DFT results

cubic Y2PdAg in #225
functional: SCAN
DOS near EF (about ±0.4 eV): 0.627 states/eV per atom